DFT results

orthorhombic Y-Sc-Ni compound Y2ScNi [No. 62] by r²SCAN → N(EF) 1.11 per eV per atom
cubic Li-Rh-In compound LiRhIn2 [No. 225] by r²SCAN → shear modulus G 41.2 GPa, Young's modulus (Y) 109 GPa, Poisson ratio (ν) 0.32, volumetric mass density 8.35 g/cm^3, bulk modulus of elasticity 104 GPa, Ranganathan–Ostoja-Starzewski anisotropy index 2.6
monoclinic Br2I6NbTa [No. 5], uniaxial strain ε = -0.75% along [010] by rVV10 → calculated smallest direct gap 0.252 eV
Pt(111) deposited on MgO(001) by r2SCAN+rVV10 with HSE06 band edges → n-type Schottky barrier 4.34 eV
cubic barium magnesium plutonium oxide Ba2MgPuO6 [No. 225] by r2SCAN+U → modulus of the Pu atomic spin moment with SO coupling 1.92 μ_B
monoclinic BiMnO5P [No. 14] by r2SCAN+U → stiffness coefficient c46 7.5 GPa
monoclinic zirconium niobium selenide Zr2NbSe4 [No. 12] by r²SCAN → shear modulus G 43.1 GPa, Young's modulus (Y) 109 GPa, Poisson ratio (ν) 0.27, volumetric mass density 6.29 g/cm^3, bulk modulus of elasticity 76.8 GPa, Ranganathan–Ostoja-Starzewski anisotropy index 0.91
monoclinic barium hafnium bismuth oxide BaHfBi2O8 [No. 12] by mBEEF → ΔHf -1.9 eV per atom
tetragonal ordered FrBr0.5Cl3.5 [No. 139] by r2SCAN+rVV10 → francium electric field gradient (Vzz) 0.84 ×10²¹ V/m², Fr quadrupolar asymmetry parameter ηQ 0.00, bromine electric field gradient (Vzz) -108 ×10²¹ V/m², Br quadrupolar asymmetry parameter ηQ 0.00, unsigned quadrupole coupling constant (QCC) of Br 803 MHz, highest-frequency Br NQR line 401 MHz
monoclinic silver nickel chromium sulfide Ag2NiCr2S6 [No. 12] by r²SCAN → stiffness coefficient c44 2.6 GPa, stiffness coefficient c55 7.5 GPa, stiffness coefficient c66 41.3 GPa, stiffness coefficient c15 7.4 GPa, stiffness coefficient c25 3.4 GPa, stiffness coefficient c35 28.3 GPa
BP(100) deposited on Lu2O3(100) by r2SCAN+rVV10 → shortest distance across the interface 1.37 Å, potential step due to the interface dipole 3.10 eV
monoclinic Rh-Ga compound Rh2Ga9 [No. 14] by r²SCAN → stiffness coefficient c44 69.6 GPa, stiffness coefficient c55 41.7 GPa, stiffness coefficient c66 60.7 GPa, stiffness coefficient c15 -23.6 GPa, stiffness coefficient c25 1.5 GPa, stiffness coefficient c35 -10.6 GPa
rhombohedral barium beryllium hafnium oxide Ba2Be2HfO6 [No. 166] by r2SCAN + spin-orbit coupling → r²SCAN energy gap with spin-orbit interaction 5.27 eV
cubic rubidium yttrium fluoride RbY3F10 [No. 225] by r²SCAN → constant-volume specific heat (Cv, 298 K) 0.561 kJ/(kg K)
SiGe, Cu migration by the interstitial mechanism, ordered zinc-blende, charge 0, unpaired electrons: 1 by RPA+ on HSE06's orbitals (remark: At the lowest form or the saddle a carrier is only weakly bound, and spreads over much of the supercell; The lowest form's or the saddle's largest moves, in the smaller cell and then in HSE06, add up to over 0.8 Å, so HSE06's value is less sure; HSE06's gap at that k-point is only 0.32 eV in one structure, and the RPA is unsure at small gaps; The program warned of gap_may_close and lost_moment) → activation energy for 3D migration 0.34 eV
rhombohedral Ba-Co-Ga compound Ba2CoGa [No. 160], uniaxial strain ε = -0.5% along [11-20] by r²SCAN (remark: without LO-TO splitting) → top zone-centre optical mode 187 cm-1
orthorhombic barium calcium zirconium oxide BaCaZr2O6 [No. 65] by r²SCAN → unsigned quadrupole coupling constant (QCC) of Ca 3.20 MHz, highest-frequency Ca NQR line 0.655 MHz, zirconium electric field gradient (Vzz) 3.76 ×10²¹ V/m², Zr quadrupolar asymmetry parameter ηQ 0.86, unsigned quadrupole coupling constant (QCC) of Zr 16.0 MHz, highest-frequency Zr NQR line 4.33 MHz
tetragonal silver indium ditelluride [No. 122] by r²SCAN → ΔHf -0.4 eV per atom [experiment: formation enthalpy -123 kJ/mol]
tetragonal strontium palladium zinc antimonide SrPdZnSb2 [No. 129] by r²SCAN → partial DOS of Sr 4d states at EF per eV and Sr atom 0.15, partial DOS of Pd 4d states at EF per eV and Pd atom 0.14, partial DOS of Zn 3d states at EF per eV and Zn atom 0.002, partial DOS of Sb 5s states at EF per eV and Sb atom 0.028, partial DOS of Sb 5p states at EF per eV and Sb atom 0.18
tetragonal Mn-Ir-Ga compound Mn7Ir2Ga [No. 141] by r²SCAN → shear modulus G 76 GPa, Young's modulus (Y) 186 GPa
InTe [R3m], N on Te's site, site 3a at 0 0 0.28, in the growth that favours it most by r2SCAN+rVV10 with HSE06 band edges → formation energy (EF = Eg/2) 2.19 eV
orthorhombic V-Rh-Ir compound V3Rh3Ir2 [No. 71] by r²SCAN → volume-normalised absorption cross-section of a small spherical particle in water over 400–700 nm 6.7 μm²/μm³, volume-normalised absorption cross-section of a small spherical particle in water over 700–1350 nm 2.7 μm²/μm³
monoclinic Al5AsGaN5 [No. 8] by OFR2 → calculated VBM–CBM gap 0.0 eV
Ag3In electrode on HfSiO4 by r2SCAN with HSE06 band edges (remark: a learned potential made the glass; doubtful) → p-type Schottky barrier 4.606 eV
cubic francium thallium copper iodide Fr2TlCuI6 [No. 225] by r2SCAN+rVV10 → nearest-neighbour bond length d(Cu–I) 2.78 Å, nearest-neighbour bond length d(Tl–I) 3.08 Å, nearest-neighbour bond length d(Fr–I) 4.14 Å
YPd5Si2 [Immm] by r²SCAN → imaginary part of the interband dielectric function at 3 eV 9.5, imaginary part of the interband dielectric function at 5 eV 5.9
tetragonal Ni-Rh-Pt compound Ni4Rh4Pt [No. 139] by r²SCAN → DOS at the Fermi level (SOC included) 0.84 per eV per atom, cohesive energy with SOC 4.94 eV per atom
orthorhombic Ag-Cu compound AgCu [No. 51] by vdW-DF3-opt1 → ΔHf 0.1 eV per atom
rhombohedral strontium gold silicide SrAu6Si [No. 166] by r²SCAN → nearest-neighbour bond length d(Au–Si) 2.46 Å, nearest-neighbour bond length d(Sr–Au) 3.44 Å
beta-gallia, complex formed by Zn incorporated on the Ga sublattice and Zn incorporated on the Ga sublattice by HSE06 (remark: the host may rearrange around Zn_Ga–Zn_Ga(+1)) → association energy for (Zn_Ga-Zn_Ga)^{•} from Zn_Ga^{×} + Zn_Ga^{•} (positive means attraction) 1.03 eV
melt-quenched amorphous lanthanum aluminum hafnium yttrium oxynitride (Al/(La+Al+Hf+Y) = 0.19, Hf/(La+Al+Hf+Y) = 0.09, Y/(La+Al+Hf+Y) = 0.09, N/(N+O) = 0.32) by r2SCAN+rVV10 (remark: a learned potential made the glass) → optical relative permittivity ε_opt 4.91, εs 24.2
ordered Hf0.5Zr0.5O2 [No. 7], complex formed by Mg incorporated on the Hf sublattice and La incorporated on the Hf sublattice, atomically ordered alloy by r²SCAN → (-1/0) thermodynamic transition level above the valence band edge 0.25 eV, (-3/-1) thermodynamic transition level above the valence band edge 0.89 eV